crystal, symmetry, system, method, remark, result, experiment
Cr₄Al₁₃Si₄, F-43m, -, r2SCAN meta-GGA, "metallic, and in good metals electrons carry most of the heat", bulk/shear modulus ratio 1.50; P-wave velocity VP 8.08 km s⁻¹; shear-wave speed cs 4.80 km s⁻¹; average sound speed v_avg 5.31 km s⁻¹; characteristic Debye temperature Θ 639 K; lower limit of lattice thermal conductivity 1.6 W m⁻¹ K⁻¹, -
GaTeF, Pm, "point defect O_F, 1a site at (0.7, 0, 0.79)", r2SCAN+rVV10 with HSE06 band edges, -, charge-state transition level (+/−) referenced to the VBM 1.71 eV; charge-state transition level (+/−) under the CBM 1.17 eV, -
Ba₃Pd₂Cu₂, C2/m, -, r2SCAN meta-GGA, -, shear modulus 16.0 GPa; elastic modulus (E) 41.5 GPa; Poisson's coefficient ν 0.30; density ρ 6.29 g cm⁻³; B 34.2 GPa; universal anisotropy 0.13, -
FeIr, Pm-3m, -, r2SCAN meta-GGA, -, largest site-resolved magnetic moment 3.35 μ_B; saturation magnetic polarisation Js 0.00 T; Fermi-level spin polarization magnitude 0.00 %; energy of the lowest non-ferromagnetic order relative to the ferromagnetic state -137.8 meV per magnetic atom, -
Ca5Zn4, C2/m, "(001) surface, ending in half a plane of Ca over CaZn", r2SCAN meta-GGA, -, outward relaxation of surface Ca atoms relative to the slab center 0.18 Å, -
vacancy-ordered double perovskite Rb₂TiBr₆, -, -, r2SCAN+rVV10, -, hull distance 0.0 meV/atom; cohesive energy per atom 3.43 eV atom⁻¹; density ρ 4.13 g cm⁻³, -
K3Pa2PuSe6, C2/m, -, HSE06 hybrid DFT, "HSE06 closes the semilocal gap, though in our runs on magnetic salts it nearly always widened so narrow a gap, so its electrons may have settled in another state", calculated VBM–CBM gap 0.00 eV, -
(NH4)2NaCrF6, Fm-3m, -, HSE06 hybrid DFT, -, ion-clamped dielectric constant 2.12; n 1.46; birefringence Δn 0.000; electronic zero-frequency reflectivity R(0) 0.034; high-frequency polarizability α∞ 9.87 Å³ per formula unit, -
TaS₃, P2₁/m, -, r2SCAN+rVV10, -, bulk/shear modulus ratio 1.66; P-wave velocity VP 4.01 km s⁻¹; shear-wave speed cs 2.32 km s⁻¹; average sound speed v_avg 2.57 km s⁻¹; characteristic Debye temperature Θ 288 K; lower limit of lattice thermal conductivity 0.68 W m⁻¹ K⁻¹, -
YPd₄AuAl₂, I4/mmm, -, r2SCAN meta-GGA, "metallic, and in good metals electrons carry most of the heat", bulk/shear modulus ratio 2.54; P-wave velocity VP 4.73 km s⁻¹; shear-wave speed cs 2.40 km s⁻¹; average sound speed v_avg 2.69 km s⁻¹; characteristic Debye temperature Θ 318 K; lower limit of lattice thermal conductivity 0.83 W m⁻¹ K⁻¹, -
K₃Tl₃HgBr₈, R-3m, -, r2SCAN+rVV10, -, m*_DOS (electrons) 1.0 m_0; CB effective density of states at room temperature 2.5e+19 cm⁻³; ΔE to next CB 1.56 eV; effective mass of holes 1.3 m_0; valence-band density-of-states effective mass 1.5 m_0; effective valence band density of states (300 K) 4.5e+19 cm⁻³, -
W₃MoTe₆Se₂, P-6m2, -, r2SCAN+rVV10, -, hull distance 41 meV/atom; cohesive energy per atom 4.55 eV atom⁻¹; density ρ 8.94 g cm⁻³; formation energy E_f calculated with spin–orbit coupling (SOC) -0.222 eV atom⁻¹, -
tetragonal GeO₂, -, V_Ge–Si_Ge, HSE06 hybrid DFT, Si_Ge–v_Ge(+2) can rearrange into a lower defect; Si_Ge–v_Ge can rearrange into a lower defect; shallow levels aren't counted, most positive stable net charge 2 e, -
YZr₂N₃, I4/mmm, -, r2SCAN meta-GGA, -, "plasma energy ħω_p 6.18 eV; vF,rms 8.57 ×10⁵ m/s; figure of merit ρ0λ 11.5 ×10⁻¹⁶ Ω m²; ωp,min 5.21 eV; largest principal plasma frequency 6.61 eV; ρλ product along the best axis 10.2 ×10⁻¹⁶ Ω m²", -
Gd₂Au₄O₉, P4₂/mnm, -, HSE06 hybrid DFT, -, "calculated smallest direct band-gap energy Eg,dir 2.42 eV; calculated SOC-corrected band gap 2.40 eV", -
GeP₂S₆, R3, electrons as charge carriers, HSE06 + SOC, -, (S²σ/τ)_max at room temperature 15 ×10¹⁰ W/(m K² s); (S²σ/τ)_max at T = 600 K 27 ×10¹⁰ W/(m K² s); (S²σ/τ)_max at T = 900 K 32 ×10¹⁰ W/(m K² s), -
Zn₃BeN₂O, P4/mmm, -, HSE06 hybrid DFT, -, calculated VBM–CBM gap 0.00 eV, -
Cs₃AuPb₄, Pmmn, -, HSEsol, -, heat of formation -0.31 eV atom⁻¹, -
RbNdO₂, R-3m, -, r2SCAN meta-GGA, -, vib. free energy (50 K) 40 meV/atom; vib. free energy (100 K) 37 meV/atom; vib. free energy (200 K) 20 meV/atom; vib. free energy (298 K) -6 meV/atom; vib. free energy (600 K) -128 meV/atom; vib. free energy (1000 K) -348 meV/atom, -
Sr7PdGa16Te16Se16, C2, (100) surface, r2SCAN meta-GGA, -, E_surf 0.23 J/m2, -
Tb2O3, C2/c, -, r2SCAN meta-GGA, -, density ρ 7.96 g cm⁻³, "Tb2O3 (cubic, Ia-3): density 7.81 g/cm³"
AgIn₅Te₈, P-42m, electrons as charge carriers, HSE06 + SOC, -, maximum PF/τ at room temperature with a Seebeck coefficient of at least 100 μV/K in magnitude 2.5 ×10¹⁰ W/(m K² s); maximum PF/τ at 600 K with a Seebeck coefficient of at least 100 μV/K in magnitude 15 ×10¹⁰ W/(m K² s); maximum PF/τ at 900 K with a Seebeck coefficient of at least 100 μV/K in magnitude 41 ×10¹⁰ W/(m K² s), -
ZrNi4As2, P42/mnm, -, r2SCAN meta-GGA, -, ⟨V_Bader⟩(Zr) 13.8 Å3; ⟨V_Bader⟩(Ni) 11.3 Å3; ⟨V_Bader⟩(As) 16.4 Å3, -
SrOsO₃, C2/m, -, r2SCAN meta-GGA, -, hull distance 2 meV/atom; cohesive energy per atom 5.69 eV atom⁻¹; density ρ 7.06 g cm⁻³; formation energy E_f calculated with spin–orbit coupling (SOC) -2.004 eV atom⁻¹, -
Ta₂O₅(100) deposited on Rb₂S(111), -, -, r2SCAN+rVV10 with HSE06 band edges, -, valence band offset of Ta₂O₅ with respect to Rb₂S -3.98 eV; conduction band offset of Ta₂O₅ with respect to Rb₂S -2.25 eV, -
Mg₃Ag₂Zn₂Ga₄, P-3m1, -, r2SCAN meta-GGA, -, free-carrier plasma energy without interband screening 6.33 eV; smallest principal value of unscreened ħω_p 5.99 eV; ħω of the lowest plasmon 12.24 eV; LSPR quality factor −ε′/ε″ (λ = 633 nm) 0.36; solar absorptance of an opaque sample 27 %; fraction of daylight transmitted by a 10-nm-thick film 15 %, -
BaSrPt₂O₆, P31m, -, HSE06 hybrid DFT, -, calculated VBM–CBM gap 3.49 eV, -
SrCu₉Au₄, I4/mcm, -, r2SCAN meta-GGA, -, heat of formation -0.10 eV atom⁻¹, -
V2FePt9, P4/mmm, -, PBEsol+DMFT, -, largest local d moment surviving at long times in the paramagnet 2.889 μ_B; maximum instantaneous local moment of a d shell 3.019 μ_B, -
InMo₂O₇F, P2/c, -, r2SCAN meta-GGA, -, Mo quadrupolar coupling constant CQ (absolute value) 5.50 MHz; highest NQR transition frequency for Mo 1.47 MHz; main component Vzz of the EFG tensor at F 14.0 ×10²¹ V/m²; EFG asymmetry parameter η at the F site 0.00, -
"HfSiO₄ with a crystalline Ir metal gate, with 2 O/nm² at the interface", -, -, r2SCAN meta-GGA, a learned potential made the glass, work function of the separated electrode 5.888 eV; unrelaxed interfacial separation energy per unit area 1.198 J/m2, -
Sr₂Rh₃AgSb₄, P-4m2, "point defect Ru_Rh (4-fold site), 16.7% Ru substitution", r2SCAN meta-GGA, -, lattice parameter a 4.638 Å; unit-cell parameter c 10.66 Å; average bond length at the dopant site (4 nearest neighbors) 2.723 Å; per-atom volume change ΔV/V0 0.064 %, -